Calculated properties

Within r2SCAN+rVV10, AuNb4Te8 (R-3m) is found to have a formation energy relative to the convex hull of 128 meV atom⁻¹, an E_coh of 4.29 eV per atom, an electronic DOS g(EF) of 0.59 per eV per atom, a bare Sommerfeld coefficient of 18.1 mJ/(mol K²), a mass density of 7.35 g/cc and a formation energy per atom including spin-orbit coupling of -0.366 eV per atom.

Ga3Sr3Zn2 (Cmcm) was studied in r2SCAN, where its formation energy relative to the convex hull equals 28 meV atom⁻¹, its E_coh equals 2.52 eV per atom, its electronic DOS g(EF) equals 0.60 per eV per atom, its bare Sommerfeld coefficient equals 11.28 mJ/(mol K²) and its mass density equals 4.93 g/cc.